DFT results

Fluorine incorporated on the oxygen sublattice (F_O) in CsCa(N3)3·H2O (P-1, No. 2) was studied in r2SCAN with HSE06 band edges, where its 0–0 transition energy for hole capture starting from charge state 0 equals 2.72 eV and its crossing-point barrier for nonradiative multiphonon hole capture by the center in charge state 0 equals 0.05 eV.